Simulation summary

According to r2SCAN+U+rVV10, V(C4O4)(OH)·3H2O in P-1 has an electrons per atom (filled shells, O 2p) of 4.9 and a band centre from the valence band top (filled shells, O 2p) of -5.10 eV.
According to r2SCAN+rVV10, V2TeSe3 in Pm has a site moments (Te) of -0.14 μB.
At the r2SCAN meta-GGA level, Ga4Ir3Sr2Zn in P-4m2 shows a states at the Fermi level of 0.45 per eV per atom.
According to r2SCAN meta-GGA, ScIrIn5 in P4/mmm has a wavelength (dip in reflectance) of 500 nm and a reflectance (dip in reflectance) of 50 %.